compound, space group, theory, calculated density [g/cc], mean NN distance [angstrom], a-axis lattice constant [angstrom], c-axis lattice parameter [angstrom], average distance from the As site to its first coordination shell [angstrom]
AlBAs2, R3m, DFT (PBEsol), 4.286, 2.180, 3.678, 18.61, 2.239